First-principles data

When Sr4PdBi8(113) surface (Pmm2) is calculated with r²SCAN (remark: on the Pd side of (113), S nearest to Sr, H to Bi), the barrier to splitting adsorbed H2S in r2SCAN is 0.16 eV and the transition-state energy for splitting H2S in r2SCAN is -0.364 eV.